First-principles data

rhombohedral AuIn$_{3}$Te$_{5}$ (R3), element: Au by r2SCAN+rVV10, harmonic => 1D u$_{rms}$(Au) at 298 K (r2SCAN) 0.184 Å